| Crystal | Space group | System | Functional | Calculated band gap [eV] |
|---|---|---|---|---|
| SrCuZnAs2 | F222 | I-4m2 order | GGA-PBEsol | 0.00 |
| FrFePO$_4$·6H$_2$O | Imm2 | - | HSE06 hybrid DFT | 3.58 |